Simulation summary

La3O4Br in Cmcm, at 600 K by DFT-r2SCAN -> lattice thermal conductivity (a) 2.1 W/(m K), lattice thermal conductivity (b) 1.2 W/(m K), lattice thermal conductivity (c) 1.9 W/(m K)
MgLiRbS2 in I-4m2, #119 by r²SCAN + spin-orbit coupling -> valence spin splitting 18 meV, conduction spin splitting 0.00 meV
PtGeSeS2 in C2/m, #12 by DFT-HSE06 -> calculated band gap 1.78 eV
C10H18BaN2O18 in C2/m, #12 by r²SCAN+rVV10 shifted to the HSE06 gap -> refractive index at long wavelengths 1.60, electronic permittivity 2.57, refractive index at 589 nm 1.62, birefringence at long wavelengths 0.231, birefringence at 589 nm 0.245, Abbe number 57